{"compound": "MnVO3F", "space_group": "Cc, monoclinic", "method": "r2SCAN+U", "net moment [μB/formula unit]": 5.00}
{"compound": "B1 yttrium monoselenide", "method": "DFT (PBEsol)", "net moment [μB/formula unit]": 0.00}
{"compound": "Li2EuGe", "space_group": "Fm-3m, cubic", "method": "r2SCAN meta-GGA", "net moment [μB/formula unit]": 7.01}
{"compound": "AgZnInF6", "space_group": "R3, rhombohedral", "method": "r2SCAN+rVV10", "net moment [μB/formula unit]": 0.00}
{"compound": "LuYMnAl3", "space_group": "P6_3mc, hexagonal", "method": "r2SCAN meta-GGA", "remark": "the magnetic order is undecided", "net moment [μB/formula unit]": 3.5}
{"compound": "Sr2Al2O5", "space_group": "C2/c", "method": "r2SCAN meta-GGA", "net moment [μB/formula unit]": 0.00}
{"compound": "Ca2YP", "space_group": "P4/nmm, tetragonal", "method": "r2SCAN meta-GGA", "remark": "the magnetic order is undecided", "net moment [μB/formula unit]": 0.1}
{"compound": "Li2PtSi", "space_group": "P4_2/mmc, tetragonal", "method": "r2SCAN meta-GGA", "net moment [μB/formula unit]": 0.00}
{"compound": "LuMn2B6", "space_group": "Immm", "method": "r2SCAN meta-GGA", "net moment [μB/formula unit]": 0.00}
{"compound": "AgLaS", "space_group": "P4/nmm", "method": "r2SCAN meta-GGA", "net moment [μB/formula unit]": 0.00}
{"compound": "CaCoSi2", "space_group": "Cmcm, orthorhombic", "method": "r2SCAN meta-GGA", "net moment [μB/formula unit]": 0.00}
{"compound": "CuNiO2", "space_group": "C2, monoclinic", "method": "r2SCAN meta-GGA", "net moment [μB/formula unit]": 0.00}
{"compound": "boron phosphide (BP)", "space_group": "P6_3mc, hexagonal", "method": "r2SCAN meta-GGA", "net moment [μB/formula unit]": 0.00}
{"compound": "MgPtMnO4", "space_group": "Imma, orthorhombic", "method": "DFT (PBEsol)", "remark": "another spin order may be lower", "net moment [μB/formula unit]": 3.01}
{"compound": "Ba3BiO6", "space_group": "P2_1/c, monoclinic", "method": "r2SCAN meta-GGA", "net moment [μB/formula unit]": 1.0}
{"compound": "HfMoTiO6", "space_group": "P3m1, trigonal", "method": "WC", "remark": "another spin order may be lower", "net moment [μB/formula unit]": 2.00}
{"compound": "CrGeO4", "space_group": "I4_1md, tetragonal", "method": "r2SCAN+rVV10", "net moment [μB/formula unit]": 2.00}
{"compound": "CsZn2Sb2", "space_group": "I4/mmm, tetragonal", "method": "r2SCAN+rVV10", "net moment [μB/formula unit]": 0.00}
{"compound": "MnGaO3", "space_group": "P-1, triclinic", "method": "HSE06 hybrid DFT", "net moment [μB/formula unit]": 0.00}
{"compound": "Ba8Sr8Ca7MgMo8O48", "space_group": "F-43m, cubic", "method": "r2SCAN meta-GGA", "net moment [μB/formula unit]": 0.00}
{"compound": "La3Ni", "space_group": "Pnma, orthorhombic", "method": "r2SCAN meta-GGA", "net moment [μB/formula unit]": 0.43}
{"compound": "Mg3CdTe4", "space_group": "P-43m", "method": "r2SCAN+rVV10", "net moment [μB/formula unit]": 0.00}
{"compound": "CsOsO4", "space_group": "I4_1/a, tetragonal", "method": "r2SCAN meta-GGA", "net moment [μB/formula unit]": 0.00}
{"compound": "MgHfPt2Sb2", "space_group": "P-4m2", "method": "r2SCAN+rVV10", "net moment [μB/formula unit]": 0.00}